Computed values

1. potassium gold(III) chloride in P2_1/c, no. 14: optB88-vdW (remark: doubtful) hole mass (harmonic mean over directions) 3.066 m_e
2. Ba3Sr3SSe3Te2 in Cm, no. 8: EV93 hole mass (harmonic mean over directions) 0.558 m_e
3. Rb2SrSn2S4 in C2/m, no. 12, +2% biaxial strain in the (001) plane, other dimensions held: GGA-PBEsol (remark: doubtful) hole mass (harmonic mean over directions) 0.559 m_e
4. ordered K2.5Rb0.5Au2Br0.5Cl0.5 in Imm2, no. 44: r²SCAN hole mass (harmonic mean over directions) 0.271 m_e, highest zone-centre vibration of the computed cell 149.6 cm⁻¹, energy of mixing from Rb6Au4BrCl and K6Au4BrCl in the I4/mmm structure 1.566 meV/atom
5. ordered ZnIn1.5Ga0.5O4 in R-3m, no. 166: GGA-PBEsol (remark: doubtful) hole mass (harmonic mean over directions) 1.423 m_e
6. Rb2K2AuICl2 in P2/m, no. 10: r2SCAN+SOC hole mass (harmonic mean over directions) 1.699 m_e, energy of mixing from Rb4AuICl2 and K4AuICl2 in the P2/m structure 10.62 meV/atom
7. C10H7F2N3O in P-1, no. 2, at 2 GPa: rVV10 (remark: doubtful) hole mass (harmonic mean over directions) 1.881 m_e
8. Sn2ZrSSe5 in P3m1, no. 156: LAK (remark: doubtful) hole mass (harmonic mean over directions) 1.028 m_e
9. Al4InP3Se3 in Pmm2, no. 25: SCAN+rVV10 hole mass (harmonic mean over directions) 0.891 m_e
10. Ac2H2ClFI2 in R3m, no. 160, 1 + 1 superlattice: rVV10 hole mass (harmonic mean over directions) 1.642 m_e, shear modulus (Hill average) 15.61 GPa, Young's modulus (Hill average) 40.72 GPa, elastic constant C11 87.21 GPa, elastic constant C12 25.58 GPa, elastic constant C13 18.14 GPa
11. C4H12Pb in Pnma, no. 62: rVV10 (remark: doubtful) hole mass (harmonic mean over directions) 4.270 m_e
12. RbAlSe2O8 in P-3m1, at 4 GPa: mBJ (remark: doubtful) hole mass (harmonic mean over directions) 2.496 m_e
13. MgMn3SeTe3 in C2, no. 5: r²SCAN hole mass (harmonic mean over directions) 0.983 m_e, shear modulus (Hill average) 13.62 GPa, Young's modulus (Hill average) 36.84 GPa, highest zone-centre vibration of the computed cell 273.1 cm⁻¹, largest spin moment on one atom 4.476 μB, Poisson's ratio (Hill average) 0.352
14. Si2GeC3 in Cm, no. 8, -0.8% biaxial strain in the (100) plane: GFN1-xTB (tight binding) hole mass (harmonic mean over directions) 0.997 m_e